DFT results

## KLiSi2O5 [Cc]
PBEsol results
unit-cell volume (36 atoms): 483.8 Å³
volume per atom: 13.44 Å³